Simulation summary

formula & symmetry & method & hole deformation potential [eV] \\
\hline
Ge$_{2}$Se$_{6}$Si & C2/c & strained cells' levels (r2SCAN, without spin-orbit coupling) & 1.6 \\